{"compound": "lithium silver bromide (Li₄AgBr₅)", "space_group": "No. 160", "method": "PBEsol", "unit cell volume (hexagonal axes, 30 atoms) [Å³]": 762.6}
{"compound": "intermetallic HfTiCoCu", "space_group": "No. 216", "method": "r²SCAN", "unit cell volume (Z = 4) [Å³]": 242.4}
{"compound": "CaCuBN", "space_group": "No. 129", "method": "PBEsol", "unit cell volume [Å³]": 95.84, "number of formula units Z": 2}
{"compound": "K₃TeO₃F₃", "space_group": "No. 146", "method": "GAM", "unit-cell volume (hexagonal axes) [Å³]": 536.0, "number of formula units Z": 3}
{"compound": "tetragonal SrSnO3", "space_group": "I4/mcm", "method": "HSE06", "volume of the conventional unit cell [Å³]": 264.5, "number of atoms in the cell": 20, "volume per atom [Å³]": 13.22}
{"compound": "intermetallic Mg₄RhPd₂Au", "space_group": "No. 166", "method": "TM", "unit cell volume (hexagonal axes, Z = 3) [Å³]": 374.7, "volume per atom [Å³]": 15.61}
{"compound": "KLiZrF6", "space_group": "P312", "method": "HSE06", "cell volume [Å³]": 147.1, "number of formula units Z": 1}
{"compound": "Na2Au2PbGe", "space_group": "Cm", "method": "PBE", "conventional cell volume [Å³]": 284.5, "number of formula units Z": 2}